At the r2SCAN+rVV10 level, CrI2Cl [No. 12] shows a barrier height for layer gliding of 1.94 meV Å⁻².

At the r2SCAN+D4 level, CdI2-type TiTe2 shows a barrier height for layer gliding of 2.74 meV Å⁻² and an energy barrier for interlayer sliding at the more resistant gap if two exist of 2.74 meV Å⁻².

At the r2SCAN+rVV10 level, KTi7C26S14 [P3] shows a barrier height for layer gliding of 0.03 meV Å⁻² and an energy barrier for interlayer sliding at the more resistant gap if two exist of 0.03 meV Å⁻².